Simulation summary

- PdN2O2 (R-3m): r²SCAN+rVV10 field gradient Vzz (N) -11.5 ×10²¹ V/m², field gradient's asymmetry (N) 0.00, quadrupole coupling size (N) 5.69 MHz, highest NQR line (N) 4.27 MHz, field gradient Vzz (O) -6.17 ×10²¹ V/m², field gradient's asymmetry (O) 0.00
- CaMg₂As₂ (0001) [P3̄m1] covered by Bi₂Te₂S (0001) [R3̄m]: r²SCAN+rVV10 with HSE06 band edges valence offset (film less substrate) -0.939 eV, conduction offset (film less substrate) -2.55 eV
- KNi(SO₄)₂ (P3̄): r²SCAN+U energy above hull 54 meV/atom, density 3.09 g/cm³
- La4Ag3Sn (I4/mmm): r2SCAN meta-GGA absorption of a small sphere in water (400 to 700 nm) 22 μm²/μm³, absorption of a small sphere in water (700 to 1350 nm) 6.0 μm²/μm³